β-O (R-3m) by rev-vdW-DF2 (remark: doubtful: the pseudopotential, basis or grid may have caused an error) -> unit cell volume (hexagonal axes) 107.3 Å³, number of atoms in the cell 6
tetragonal CrAu2 (I4/mmm, no. 139) by DFT-PBEsol -> conventional cell volume 97.28 Å³, number of atoms in the cell 6, volume per atom 16.21 Å³
trigonal Al3NAs2 (P-3m1, no. 164) by OFR2 -> conventional cell volume (Z = 1) 87.54 Å³, volume per atom 14.59 Å³
monoclinic Fr2PbS3 (C2/m, no. 12) by r2SCAN+rVV10 -> volume of the unit cell 912.7 Å³, number of formula units Z 4, volume per atom 38.03 Å³